Simulation summary

| Crystal | Symmetry | Case | Method | Remark | Result |
|---|---|---|---|---|---|
| amorphous Al22.2Ti14.8O63 | - | - | r2SCAN | a learned potential made the glass | εs 15.647 |
| ScGeNbO6 | P4_2nm | - | r2SCAN | - | highest polar longitudinal optical phonon frequency 804 cm^-1 |
| Ba2Pt6SiB | R-3m | - | r2SCAN | - | L* (CIELAB colour) 76; CIE 1976 a* coordinate -2; b* (CIELAB color) 2; chroma C* 2 |
| Mg2B2O5 (magnesium pyroborate) | P-1 | interstitial hydrogen atom | HSE06 | - | (1+/1−) level relative to the valence band maximum 4.31 eV; (1+/1−) level's depth below the conduction band minimum 2.87 eV |